Formula; Symmetry; Case; observed; Theory; Remark; Result
PuNaRbBr6; P-31c, No. 163; -; -; r2SCAN+rVV10; -; magnetization 0.14 T
GaInZn4O7; P63/mmc, No. 194; -3.6% biaxial strain in the (11-20) plane, other dimensions held; -; DFT-PBEsol; -; lowest zone-center optical phonon frequency (negative if imaginary) 19.31 cm^-1
In2Mg2Ba; I4/mmm, No. 139; -; -; DFT-r2SCAN; -; incompressibility 37 GPa
OsHo2Ge2; C2/m, No. 12; -; -; DFT-r2SCAN; -; "R at λ = 450 nm 42 %; R at λ = 550 nm 43 %; R at λ = 633 nm 44 %; R at λ = 650 nm 45 %"
Ga5RuSc; P4/mmm, No. 123; -; -; DFT-r2SCAN; -; "unsigned quadrupole coupling constant (QCC) of Ru 10.7 MHz; highest Ru NQR frequency 3.21 MHz"
Ca3Sb2Te2S4; R-3m; -; -; r2SCAN+rVV10; -; "B/G 1.63; longitudinal elastic wave velocity (vl) 4.17 km s⁻¹; transverse sound velocity 2.42 km s⁻¹; average acoustic velocity 2.69 km s⁻¹; Debye temperature TD 269 K; minimum lattice contribution to the thermal conductivity 0.57 W/m-K"
LaLi3As2; P-3m1, No. 164; bands: r2scan, direction: fastest, kelvin: 300, field: 100, length: 50; -; Monte Carlo on r2SCAN's valleys; -; "maximum of the electron velocity–field curve 1.01 10⁷ cm/s; field strength at which the electron drift velocity rises to 90% of its maximum 88 kV/cm; drift velocity of electrons in an electric field of 100 kV/cm 0.97 10⁷ cm/s; average electron energy at 100 kV/cm 0.165 eV; average electron transit velocity for the first 50 nm traveled in a 100 kV/cm field 0.97 10⁷ cm/s; electron drift mobility in the field direction from Monte Carlo simulation 140 cm²/(V s)"
Tl4Ta2S11; P-1; -; -; PBE0; -; theoretical Eg 3.05 eV
IrAg2F6; P42/mnm, No. 136; -; -; DFT-r2SCAN; -; "average Bader volume per Ag atom 20.3 Å³; average Bader volume per Ir atom 12.6 Å³; average Bader volume per F atom 14.5 Å³"
Zr2BiNaO6; Imm2, No. 44; -; -; DFT-r2SCAN; -; orientationally averaged effective hole mass (harmonic average) 1.732 m₀
Sc8PTe3S3; R-3m, No. 166; -; -; DFT-r2SCAN; -; E_f -1.58 eV per atom
BaSn2S5; Pccn; -; -; SCAN; -; E_f -0.99 eV per atom
Sc2TeO6; P42/mnm, No. 136; Te_Sc, in the growth that favours it most; -; r2SCAN with HSE06 band edges; further charges may be stable; energy of defect formation with the Fermi level at the gap centre 1.08 eV
Pnma SrSnO3(010) on Pnma YCuS2(100); -; -; -; r2SCAN+rVV10; -; "work of separation 1.51 J/m2; shortest interatomic distance across the interface 2.29 Å; interface dipole barrier -1.67 eV"
SiO2; P6322, No. 182; +3.38% shear strain between [11-20] and [1-100]; unstrained SiO2 (α-quartz, P3121): refractive index = 1.5442 (at 589.2 nm); r2SCAN+D4; -; "lowest zone-center optical phonon frequency (negative if imaginary) 18.20 cm^-1; static refractive index n(0) averaged over directions 1.452"
Au4Se4Br3Cl; P1; -; -; HSE06+D3(BJ); -; incompressibility 26 GPa
Sn4PbSeTe4; I4mm, No. 107; +2% biaxial strain in the (100) plane; -; DFT-HSE06; -; theoretical Eg 0.30 eV
C6H14Cl5MoN2O2; P-1, No. 2; -; -; DFT-HSE06; -; magnitude of the largest Mo magnetic moment within atomic spheres 0.40 μB
In4Sr3O9; R3, No. 146; -; -; DFT-r2SCAN; doubtful; orientationally averaged effective hole mass (harmonic average) 1.914 m₀
Cu2BaAs2; P4/nmm, No. 129; +3.6% shear strain between [001] and [100]; -; DFT-PBEsol; without LO-TO splitting; top zone-centre optical mode 201 cm^-1
MnCoNiS3; P21/m, No. 11; -; -; r2SCAN+rVV10; -; "logarithmic volume derivative of the magnetic moment 0.62; bulk modulus of elasticity 28.9 GPa"
AuCuO2; R-3m, No. 166; -; -; DFT-r2SCAN; -; "Fermi-level DOS projected onto Cu 3d orbitals (per eV per Cu atom) 0.15; Fermi-level DOS projected onto Au 5d orbitals (per eV per Au atom) 0.26; Fermi-level DOS projected onto O 2p orbitals (per eV per O atom) 0.11"
Tb2SiCl2; P-3m1, No. 164; H_i; -; DFT-HSE06; 4f levels left out; "(+/0) defect level above the top of the valence band 0.19 eV; (+/0) defect level below the bottom of the conduction band 0.00 eV"
Ba2SbO2Se2; I4/mmm, No. 139; -; -; DFT-r2SCAN; -; incompressibility 56 GPa
Cd2Ge2As3P; C2; C on As's site, site 4c at 0.25 0.26 0.72, in the growth that favours it most; -; r2SCAN+rVV10 with HSE06 band edges; -; "defect formation energy ΔHD,q (q = 0, EF = EV) 2.78 eV; defect formation energy ΔHD,q (q = -1, EF = EV) 2.79 eV"
Ti3ZnN; Cmcm; -; -; DFT-r2SCAN; -; "elastic stiffness C11 331 GPa; elastic stiffness C12 101 GPa; elastic stiffness C13 88.9 GPa; elastic stiffness C22 244 GPa; elastic stiffness C23 89.1 GPa; elastic stiffness C33 320 GPa"
HgPbCs2Cl6; P4/mmm, No. 123; P4/mmm order with 33% unlike pairs; -; r2SCAN0; doubtful: it includes the strain energy of another functional's geometry; relative energy vs. Fm-3m ordering 0.898 meV per atom
WZn2SrN4; I-42m, No. 121; -; -; DFT-r2SCAN; -; "shear elastic modulus 48.2 GPa; Young's modulus (Y) 127 GPa; Poisson's ratio 0.32; density 7.02 g/cc; bulk modulus of elasticity 104 GPa; universal anisotropy factor AU 1.4"
MgRb2GeTe4; I-42m, No. 121; +0.8% biaxial strain in the (100) plane; -; DFT-PBEsol; without LO-TO splitting; top zone-centre optical mode 258 cm^-1
HgCdTe2; P-4m2; -; -; r2SCAN + SOC; The undoped crystal's own electrons and holes change the coefficient by 10 μV/K or more up to 10¹⁸ per cm³ at 300 K, up to 10¹⁹ at 600 K and up to 10¹⁹ at 900 K, and the second set's often at heavier doping and lower temperature too. Those values, of which some even have their sign reversed, hang on the gap, and on giving electrons and holes the same relaxation time. r2SCAN usually makes a gap too narrow. HSE06 gives these bands a gap of 0.45 eV; "conductivity-to-relaxation-time ratio (undoped, a direction, 300 K) 0.16 ×10¹⁸ per Ω m s; conductivity-to-relaxation-time ratio (undoped, a direction, 600 K) 0.67 ×10¹⁸ per Ω m s; conductivity-to-relaxation-time ratio (undoped, a direction, 900 K) 1.4 ×10¹⁸ per Ω m s; intrinsic electrical conductivity in the c direction divided by the relaxation time at 300 K 0.15 ×10¹⁸ per Ω m s; intrinsic electrical conductivity in the c direction divided by the relaxation time at 600 K 0.65 ×10¹⁸ per Ω m s; intrinsic electrical conductivity in the c direction divided by the relaxation time at 900 K 1.4 ×10¹⁸ per Ω m s"
CaSr5O6; C2/m, No. 12; Y_Sr (site 2 of 3), 20% Y; -; DFT-r2SCAN; -; "cell parameter a 6.180 Å; b lattice parameter 10.68 Å; c-axis length 6.128 Å; avg. dopant–NN distance (6 neighbors) 2.368 Å; volumetric strain based on volume per atom -4.140 %"
Mn2MgTe3; P63/mcm, No. 193; -; -; r2SCAN+rVV10; -; "shear elastic modulus 26 GPa; Young's modulus (Y) 68 GPa"